Computed values

[r2SCAN+U+rVV10] monoclinic BiMnF₈ (C2): magnetic moment per formula unit = 0.00 μB
[HSE06 hybrid DFT] trigonal Ni₂V₄O₉ (P-3c1): magnetic moment = 0.00 μB per formula unit
[r2SCAN meta-GGA] CrOsO4 (Pnc2): net moment m per formula unit = 0.00 Bohr magnetons
[r2SCAN+rVV10] monoclinic KC₃O₄N₃ (C2/m): net moment m per formula unit = 0.00 Bohr magnetons